Calculations on tetragonal MgCd<sub>3</sub>At<sub>8</sub> (I-42m, #121) with r²SCAN+D3(BJ) yield a unit cell volume of 1056 Å³ and a number of atoms in the cell of 24.
Calculations on tetragonal Li<sub>2</sub>CuAl (P4<sub>2</sub>/mmc, #131) with r²SCAN+rVV10 yield a unit cell volume (8 atoms) of 110.0 Å³.